formula & symmetry & method & result \\
\hline
Cd2SeTe & F-43m & PET-MAD-S 1.6+D3(BJ) (machine-learned potential) & cell volume V 2011 Å³; number of formula units Z 16 \\
Na$_{3}$ScF$_{6}$ & Fm-3m & PET-MAD-S 1.6 (machine-learned potential) & cell volume V (Z = 4) 567.9 Å³ \\
NaInO$_{2}$ & R-3m & B3LYP & cell volume V (hexagonal axes, Z = 3) 152.8 Å³ \\
Pb$_{3}$TaTi$_{2}$O$_{9}$ & P-3m1 & PBEsol & cell volume V 186.3 Å³; number of atoms in the cell 15 \\
Ba$_{2}$MgB$_{2}$O$_{6}$ & R-3m & PET-OMAD-S (machine-learned potential) & cell volume V (hexagonal axes) 405.4 Å³; number of atoms in the cell 33; volume per atom 12.28 Å³ \\
Cu$_{4}$AlP$_{2}$ & P3m1 & r2SCAN+rVV10 & cell volume V 310.8 Å³; number of formula units Z 3 \\
Cu$_{2}$GeSe$_{2}$Te & Imm2 & PET-OMat-S (machine-learned potential) & cell volume V 286.5 Å³; number of atoms in the cell 12 \\
fischesserite Ag$_{3}$AuSe$_{2}$ & - & r²SCAN & cell volume V 1011 Å³; number of atoms in the cell 48; volume per atom 21.06 Å³ \\
InAl$_{4}$Sb$_{4}$As & I-4 & rSCAN & cell volume V 577.0 Å³; number of formula units Z 2; volume per atom 28.85 Å³ \\
CsAg$_{2}$Te$_{2}$ & P-1 & r²SCAN & cell volume V (Z = 4) 698.4 Å³ \\
KCo$_{2}$As$_{2}$ & I4/mmm & PBEsol & cell volume V (10 atoms) 185.9 Å³ \\
Pd2AgZn & P4/mmm & AM05 & cell volume V (4 atoms) 58.44 Å³ \\
SrPtNpO$_{6}$ & P-31c & r²SCAN & cell volume V 270.7 Å³; number of atoms in the cell 18 \\
Sn5STe4 & Imm2 & N12 & cell volume V 618.3 Å³; number of atoms in the cell 20 \\
SnS$_{2}$ & P4$_{2}$/mnm & PBE & cell volume V (6 atoms) 149.9 Å³ \\
BaSrRuO$_{4}$ & I4mm & PBE & cell volume V (14 atoms) 209.6 Å³; volume per atom 14.97 Å³ \\